Calculations on N_Al in YAl₃N₄ (space group Cm, #8) (2a site (0.75, 0, 0.41), most favorable growth conditions for the defect) with r2SCAN with HSE06 band edges (remark: further charges may be stable) yield a defect formation energy ΔHD,q (q = +1, EF = EV) of 4.37 eV, a defect formation energy ΔHD,q (q = 0, EF = EV) of 5.55 eV, a defect formation energy ΔHD,q (q = -1, EF = EV) of 8.01 eV, a defect formation energy ΔHD,q (q = -2, EF = EV) of 10.56 eV, a defect formation energy ΔHD,q (q = -3, EF = EV) of 13.40 eV and a defect formation energy ΔHD,q (q = -4, EF = EV) of 17.39 eV. With r2SCAN+rVV10, we obtain for the 121Sb Mössbauer spectrum of FrSrSb (space group P4/nmm) an isomeric shift of Sb referred to InSb of 1.15 mm/s, a Sb quadrupole interaction eQV_zz of -1.75 mm/s, a Sb-site Vzz of 3.99 ×10²¹ V/m² and an asymmetry parameter η of the Sb EFG tensor of 0.00.